Simulation summary

[an optimally tuned hybrid (PBE-based)] orthorhombic CaMg2Zr3N6 (Fddd): tuned percentage of short-range HF exchange = 16.4 %, WF spread Ω for the orbital used to tune the hybrid = 1.92 Å²